rhombohedral Ba2BN2Br [#166] / r2SCAN+rVV10 shifted to the HSE06 gap / ordinary refractive index at 589 nm: 1.91 / index of refraction along c at a wavelength of 589 nm: 2.00
Ir2CoNi, (100) film, about 7 Å thick / HSE06 (remark: doubtful) / workfunction: 4.90 eV
trigonal Hf2PtSe6 [#164], using the Hf2PtS6 cell parameters / rVV10 / calculated electronic band gap: 0.00 eV
orthorhombic BaZn2Si2O7 [#63] / HSE06 / calculated smallest direct band-gap energy Eg,dir: 5.43 eV / calculated band-gap energy (incl. SOC): 5.27 eV